{"compound": "CNNaS", "space_group": "R3m", "method": "r²SCAN", "ρ_calc [g/cm³]": 1.72, "energy above the lowest-energy combination of other phases [meV/atom]": 113, "E_coh [eV/atom]": 4.50, "measured": "CNNaS (Pnma): density = 1.7 g/cm³"}
{"compound": "ErNaO8S2", "space_group": "P2_1/m", "method": "r²SCAN0", "ρ_calc [g/cm³]": 4.29, "energy above the lowest-energy combination of other phases [meV/atom]": -18, "measured": "ErNaO8S2 (phase not stated): density = 4.1 g/cm³ (pycnometry)"}
{"compound": "Ga2PN", "space_group": "P-4m2", "method": "GGA-PBEsol", "ρ_calc [g/cm³]": 4.981, "average nearest-neighbour interatomic distance [Å]": 2.099, "average bond length from P to its 4 closest atoms [Å]": 2.283, "average bond length from N to its 4 closest atoms [Å]": 2.038}
{"compound": "Mg2P2Zn", "space_group": "P-3m1", "method": "r²SCAN", "ρ_calc [g/cm³]": 3.20, "energy above the lowest-energy combination of other phases [meV/atom]": 17, "E_coh [eV/atom]": 2.97}
{"compound": "Br3S3SbSc2", "space_group": "P2_1/m", "method": "r²SCAN+D4", "ρ_calc [g/cm³]": 3.72, "energy above the lowest-energy combination of other phases [meV/atom]": 43}
{"compound": "layered hexagonal MgMoN2", "method": "r²SCAN", "ρ_calc [g/cm³]": 6.38, "energy above the lowest-energy combination of other phases [meV/atom]": -228, "E_coh [eV/atom]": 5.30}
{"compound": "Co2LiSn", "space_group": "Fm-3m", "method": "r²SCAN", "ρ_calc [g/cm³]": 7.46, "E_coh [eV/atom]": 3.37}
{"compound": "BaCuO2", "space_group": "Cmcm", "method": "r²SCAN", "ρ_calc [g/cm³]": 5.87, "energy above the lowest-energy combination of other phases [meV/atom]": -26, "E_coh [eV/atom]": 4.77}
{"compound": "Ag2Cs2Te4Ti", "space_group": "P4_2/mcm", "method": "GGA-PBE", "ρ_calc [g/cm³]": 5.15, "energy above the lowest-energy combination of other phases [meV/atom]": -62, "E_coh [eV/atom]": 3.13}
{"compound": "rorisite (CaClF)", "space_group": "P4/nmm", "method": "r²SCAN", "ρ_calc [g/cm³]": 3.06, "energy above the lowest-energy combination of other phases [meV/atom]": -28, "E_coh [eV/atom]": 4.94}
{"compound": "Cs2F6KY", "space_group": "Fm-3m", "method": "r²SCAN", "ρ_calc [g/cm³]": 4.01, "energy above the lowest-energy combination of other phases [meV/atom]": -20, "E_coh [eV/atom]": 4.76}
{"compound": "IrZn", "space_group": "Pm-3m", "method": "r²SCAN", "ρ_calc [g/cm³]": 15.81, "E_coh [eV/atom]": 4.47, "density of states at the Fermi level [per eV per atom]": 0.79}